Calculated properties

- Sr2GeBr6 (P2_1/c, No. 14): r²SCAN+rVV10 distance to the next valence band 0.00 eV
- Na2Li2B2O5 (Cmcm): r²SCAN energy above hull 0.0 meV/atom, cohesive energy 5.29 eV/atom, density 2.46 g/cm³
- KRh2P2(100) (I4/mmm, No. 139), 3.9 Å film: WC (remark: doubtful) work function 4.32 eV
- CmTeF (P4/nmm, No. 129): r²SCAN electron density of states mass 0.60 m_e, effective density of conduction states at 300 K 1.2e+19 per cm³, distance to the next conduction band of its spin 0.40 eV, hole mass 0.54 m_e, hole density of states mass 1.2 m_e, effective density of valence states at 300 K 3.2e+19 per cm³
- Pb4SnS3Se2 (Cm): GGA-PBEsol shear modulus (Hill average) 30.67 GPa, Young's modulus (Hill average) 77.15 GPa, Poisson's ratio (Hill average) 0.258, longitudinal speed of sound in a polycrystal 3.524 km/s, transverse speed of sound in a polycrystal 2.013 km/s, elastic Debye temperature 223.7 K
- UGa3 (Pm-3m, No. 221): r²SCAN wavelength (dip in reflectance) 720 nm, reflectance (dip in reflectance) 54 %
- LiAgMoO4 (I-4, No. 82): BEEF-vdW lowest optical phonon at the zone centre (negative if imaginary) 63.48 cm⁻¹
- rutile IrO2(110) on tetragonal ThOS(001): r²SCAN+rVV10 (remark: this method failed a lab check: work of separation) work of separation 1.18 J/m²
- Sr2InTiS5 (Cmc21): r²SCAN and HSE06 static dielectric constant 14.9
- Rb3CeBi2Se6 (C2/m): r²SCAN+rVV10 electron mass (along a) 0.62 m_e, electron mass (along b) 0.67 m_e, electron mass (normal to the ab plane) 11 m_e
- pyrite-type silicon diphosphide (Pa-3, No. 205), V(P)^{×} center, P-rich: r²SCAN unrelaxed formation energy 2.47 eV
- Zr3Ir (Cmcm, No. 63): r²SCAN mean Bader basin volume (Zr) 19.0 Å³, mean Bader basin volume (Ir) 27.6 Å³